Calculated properties

When Ba3Ca3InBi2 (P-62m) is calculated with r2SCAN+rVV10, the volumetric mass density is 5.13 g/cm3, the ΔE vs. competing phases is -12 meV/atom, the cohesive energy of the solid is 3.21 eV atom⁻¹ and the total DOS at the Fermi energy is 0.65 per eV per atom. When lithium carbonate (Cmc2_1) is calculated with r2SCAN, the volumetric mass density is 2.18 g/cm3, the ΔE vs. competing phases is 26 meV/atom and the cohesive energy of the solid is 5.21 eV atom⁻¹. When Li2CO3 (monoclinic, C2/c) is measured, the density is 2.11 g/cm³. When Cu2B2S3 (P31m) is calculated with PBE, the volumetric mass density is 3.85 g/cm3, the ΔE vs. competing phases is 51 meV/atom and the cohesive energy of the solid is 4.36 eV atom⁻¹. When Ruddlesden-Popper barium orthoplumbate is calculated with r2SCAN, the volumetric mass density is 7.29 g/cm3, the ΔE vs. competing phases is -23 meV/atom and the cohesive energy of the solid is 4.82 eV atom⁻¹. When it is measured, the density is 7.34 g/cm³ (tetragonal). We ran r2SCAN on barium arsenate (R-3m) and found that its volumetric mass density is 5.57 g/cm3, its ΔE vs. competing phases is -171 meV/atom and its cohesive energy of the solid is 5.18 eV atom⁻¹. When it is measured, the density is 5.612 g/cm³ (trigonal). We ran r2SCAN on NpCuF6 (I4/m) and found that its volumetric mass density is 4.90 g/cm3 and its cohesive energy of the solid is 4.82 eV atom⁻¹. When CoK2H7 (P6_3mc) is calculated with r2SCAN, the volumetric mass density is 2.02 g/cm3, the ΔE vs. competing phases is 10 meV/atom and the cohesive energy of the solid is 2.50 eV atom⁻¹. When YVO4 (I41/amd) is calculated with r2SCAN+U, the volumetric mass density is 4.24 g/cm3 and the ΔE vs. competing phases is -199 meV/atom. As measured, it has a density of 4.22 g/cm³ (298 K). When hexagonal BiPO4 (P3121) is calculated with PBE, the volumetric mass density is 5.32 g/cm3, the ΔE vs. competing phases is -79 meV/atom and the cohesive energy of the solid is 5.00 eV atom⁻¹. When it is measured, the density is 5.534 g/cm³ (ximengite, X-ray). When PtGeS (R3m) is calculated with r2SCAN, the volumetric mass density is 8.66 g/cm3, the ΔE vs. competing phases is 219 meV/atom and the cohesive energy of the solid is 4.63 eV atom⁻¹. We ran r2SCAN+U on Ba2CrRuO6 (P-3m1) and found that its volumetric mass density is 6.10 g/cm3. We ran r2SCAN on Ba2Zn4BiAs3 (P21/m) and found that its volumetric mass density is 6.51 g/cm3, its ΔE vs. competing phases is 11 meV/atom and its cohesive energy of the solid is 2.83 eV atom⁻¹. When Al2GaSe3Br2 (P-3m1) is calculated with r2SCAN+D4, the volumetric mass density is 4.01 g/cm3. When βI-lithium cobalt silicate is calculated with r2SCAN+U, the volumetric mass density is 3.34 g/cm3 and the ΔE vs. competing phases is -33 meV/atom. When LiMn2AsO6 (R3) is calculated with r2SCAN+U, the volumetric mass density is 5.07 g/cm3 and the ΔE vs. competing phases is 156 meV/atom. We ran r2SCAN on Pb3SiO8 (Immm) and found that its volumetric mass density is 8.659 g/cm3, its mean NN distance is 1.940 angstrom, its a-axis lattice constant is 6.444 angstrom, its b-axis length is 6.774 angstrom, its cell parameter along the c axis is 6.833 angstrom and its average distance from Pb to its 6 nearest neighbors is 2.167 angstrom. We ran r2SCAN on Ni2CaKH6 (Fm-3m) and found that its volumetric mass density is 3.76 g/cm3, its ΔE vs. competing phases is 80 meV/atom, its cohesive energy of the solid is 2.93 eV atom⁻¹ and its total DOS at the Fermi energy is 0.20 per eV per atom. When CuBr (P42/m) is calculated with PBE+D3, the volumetric mass density is 5.31 g/cm3. In the lab, CuBr (γ, F-43m) shows a density of 5.26 g/cm³ (X-ray density). When AlFeSr2O5 (Ima2) is calculated with r2SCAN+U, the volumetric mass density is 4.88 g/cm3. We ran r2SCAN+rVV10 on Zn5Rh3 (Cmmm) and found that its volumetric mass density is 9.98 g/cm3, its ΔE vs. competing phases is 3 meV/atom, its cohesive energy of the solid is 3.67 eV atom⁻¹ and its total DOS at the Fermi energy is 0.23 per eV per atom. When ThSiTe (P4/nmm) is calculated with r2SCAN, the volumetric mass density is 7.92 g/cm3, the ΔE vs. competing phases is 64 meV/atom, the cohesive energy of the solid is 5.27 eV atom⁻¹ and the total DOS at the Fermi energy is 0.19 per eV per atom. Measurements on it find a density of 7.97 g/cm³ (tetragonal, powder, directly measured). We ran PBE on HfO2 (P-3m1) and found that its volumetric mass density is 6.67 g/cm3, its ΔE vs. competing phases is 231 meV/atom and its cohesive energy of the solid is 7.45 eV atom⁻¹. Experiment gives HfO2 (phase not stated) a density of 10 g/cm³ and a cohesive energy of 7.98 eV per atom (atomization enthalpy at 298 K, from measured heats, thermochemical cycle). When Cu2Ge (P4/nmm) is calculated with PBEsol, the volumetric mass density is 8.258 g/cm3, the mean NN distance is 2.455 angstrom, the a-axis lattice constant is 3.669 angstrom, the cell parameter along the c axis is 5.965 angstrom and the average nearest-neighbor distance at the 9-coordinate Ge site is 2.562 angstrom. When Li3Na5O4 (P-42m) is calculated with vdW-DF3-opt2, the volumetric mass density is 2.49 g/cm3. When V2O(PO4) (I41/amd) is calculated with r2SCAN+U, the volumetric mass density is 3.92 g/cm3, the ΔE vs. competing phases is -33 meV/atom and the total DOS at the Fermi energy is 0.06 per eV per atom. We ran r2SCAN+rVV10 on Lu2YbTe4 (P2/m) and found that its volumetric mass density is 7.63 g/cm3, its ΔE vs. competing phases is 6 meV/atom, its cohesive energy of the solid is 4.69 eV atom⁻¹ and its total DOS at the Fermi energy is 0.33 per eV per atom. We ran r2SCAN on α-PbO2-type manganese(II) fluoride and found that its volumetric mass density is 4.03 g/cm3, its ΔE vs. competing phases is -212 meV/atom and its cohesive energy of the solid is 4.56 eV atom⁻¹. Experimentally, it has a density of 3.99 g/cm³ (orthorhombic high-pressure phase (II), X-ray density, X-ray diffraction). Experimentally, MnF2 (P42/mnm) has a cohesive energy of 4.44 eV per atom (heats of formation). When GaMg3 (I4/mmm) is calculated with r2SCAN, the volumetric mass density is 2.95 g/cm3, the ΔE vs. competing phases is 48 meV/atom, the cohesive energy of the solid is 2.07 eV atom⁻¹ and the total DOS at the Fermi energy is 0.33 per eV per atom. When L21 SnNbRu2 is calculated with PBE, the volumetric mass density is 10.52 g/cm3, the ΔE vs. competing phases is -38 meV/atom, the cohesive energy of the solid is 6.13 eV atom⁻¹ and the total DOS at the Fermi energy is 1.27 per eV per atom. When K2Ge4Se4S5 (P1) is calculated with r2SCAN, the volumetric mass density is 3.45 g/cm3, the ΔE vs. competing phases is 54 meV/atom and the cohesive energy of the solid is 3.41 eV atom⁻¹. We ran r2SCAN on NbGaPb2O6 (Cmc2_1) and found that its volumetric mass density is 8.74 g/cm3, its ΔE vs. competing phases is 43 meV/atom and its cohesive energy of the solid is 5.24 eV atom⁻¹. We ran r2SCAN+rVV10 on CsNaO (P21/c) and found that its volumetric mass density is 4.22 g/cm3, its ΔE vs. competing phases is 31 meV/atom and its cohesive energy of the solid is 2.84 eV atom⁻¹.